formula & symmetry & theory & mean sphere-integrated spin moment per Co atom [μB] \\
\hline
Sc$_{5}$Co$_{2}$Sb & I4/mcm & DFT-r2SCAN & 0.98 \\